Simulation summary

Compound; Space group; Method; Formation energy per atom [eV per atom]
rhombohedral Be3Al3C3N; R-3m, No. 166; DFT-r2SCAN; -0.45